DFT results

Fe2MnAl [Immm]; r²SCAN; Fe-3d N(E<sub>F</sub>) per eV per Fe atom: 0.66; Mn-3d N(E<sub>F</sub>) per eV per Mn atom: 0.48; Al-3p N(E<sub>F</sub>) per eV per Al atom: 0.30
Sn<sub>2</sub>Ca<sub>3</sub> [P4/mbm, no. 127]; r²SCAN; Ca-3d N(E<sub>F</sub>) per eV per Ca atom: 0.39; Sn-5s N(E<sub>F</sub>) per eV per Sn atom: 0.006; Sn-5p N(E<sub>F</sub>) per eV per Sn atom: 0.34
In<sub>6</sub>Cu<sub>6</sub>Sc [Immm, no. 71]; r²SCAN; Sc-3d N(E<sub>F</sub>) per eV per Sc atom: 0.79; Cu-3d N(E<sub>F</sub>) per eV per Cu atom: 0.066; In-5s N(E<sub>F</sub>) per eV per In atom: 0.055; In-5p N(E<sub>F</sub>) per eV per In atom: 0.24
Ni<sub>2</sub>SbAs [Pbcm, no. 57]; r²SCAN; Ni-3d N(E<sub>F</sub>) per eV per Ni atom: 0.48; Sb-5s N(E<sub>F</sub>) per eV per Sb atom: 0.075; Sb-5p N(E<sub>F</sub>) per eV per Sb atom: 0.30; As-4s N(E<sub>F</sub>) per eV per As atom: 0.075; As-4p N(E<sub>F</sub>) per eV per As atom: 0.36
GaCoSc<sub>4</sub> [C2/c, no. 15]; r²SCAN; Sc-3d N(E<sub>F</sub>) per eV per Sc atom: 0.79; Co-3d N(E<sub>F</sub>) per eV per Co atom: 0.31; Ga-4s N(E<sub>F</sub>) per eV per Ga atom: 0.019; Ga-4p N(E<sub>F</sub>) per eV per Ga atom: 0.43
Bi<sub>4</sub>ZrScCa<sub>2</sub> [P2/m, no. 10]; r2SCAN+rVV10; Ca-3d N(E<sub>F</sub>) per eV per Ca atom: 0.13; Sc-3d N(E<sub>F</sub>) per eV per Sc atom: 0.19; Zr-4d N(E<sub>F</sub>) per eV per Zr atom: 0.26; Bi-6s N(E<sub>F</sub>) per eV per Bi atom: 0.003; Bi-6p N(E<sub>F</sub>) per eV per Bi atom: 0.33
La2AgIn [Pmm2]; r²SCAN; La-5d N(E<sub>F</sub>) per eV per La atom: 1.30; La-4f N(E<sub>F</sub>) per eV per La atom: 0.14; Ag-4d N(E<sub>F</sub>) per eV per Ag atom: 0.10; In-5s N(E<sub>F</sub>) per eV per In atom: 0.045; In-5p N(E<sub>F</sub>) per eV per In atom: 0.63
La6Pt3Ag [P21/m]; r²SCAN; La-5d N(E<sub>F</sub>) per eV per La atom: 1.20; La-4f N(E<sub>F</sub>) per eV per La atom: 0.12; Pt-5d N(E<sub>F</sub>) per eV per Pt atom: 0.082; Ag-4d N(E<sub>F</sub>) per eV per Ag atom: 0.042
La4BiSbN [Cmcm]; r2SCAN+rVV10; La-5d N(E<sub>F</sub>) per eV per La atom: 0.64; La-4f N(E<sub>F</sub>) per eV per La atom: 0.070; Bi-6s N(E<sub>F</sub>) per eV per Bi atom: 0.005; Bi-6p N(E<sub>F</sub>) per eV per Bi atom: 0.053; Sb-5s N(E<sub>F</sub>) per eV per Sb atom: 0.007; Sb-5p N(E<sub>F</sub>) per eV per Sb atom: 0.055
SnGaAu<sub>3</sub> [C2/m, no. 12]; r²SCAN; Au-5d N(E<sub>F</sub>) per eV per Au atom: 0.087; Ga-4s N(E<sub>F</sub>) per eV per Ga atom: 0.12; Ga-4p N(E<sub>F</sub>) per eV per Ga atom: 0.33; Sn-5s N(E<sub>F</sub>) per eV per Sn atom: 0.10; Sn-5p N(E<sub>F</sub>) per eV per Sn atom: 0.41
Sn<sub>10</sub>Y<sub>11</sub> [I4/mmm, no. 139]; r²SCAN; Y-4d N(E<sub>F</sub>) per eV per Y atom: 0.86; Sn-5s N(E<sub>F</sub>) per eV per Sn atom: 0.018; Sn-5p N(E<sub>F</sub>) per eV per Sn atom: 0.21
AgZn8Ga6 [R-3]; r²SCAN; Ag-4d N(E<sub>F</sub>) per eV per Ag atom: 0.038; Zn-3d N(E<sub>F</sub>) per eV per Zn atom: 0.008; Ga-4s N(E<sub>F</sub>) per eV per Ga atom: 0.086; Ga-4p N(E<sub>F</sub>) per eV per Ga atom: 0.30